Computed values

GaCo₃C (Pm-3m) by r2SCAN → net moment 2.9 μB/formula unit